First-principles data

Within r2SCAN meta-GGA, Sr7Ru6O21 (R3) is found to have a current spin polarization of -100 %. triclinic Na5LiCl3Br3 (P1) was studied in HSE06 hybrid DFT, where its average nearest-neighbor distance around Na (CN = 4) equals 2.767 Å.